Calculated properties

Task: estimate the r2SCAN with HSE06 band edges result for K on Cs's site in Cs2I4O11 [P21/c] (site 4e at 0.37 0.25 0.43).
Answer: transition level above valence band (0/-2) 3.02 eV and transition level below conduction band (0/-2) 1.31 eV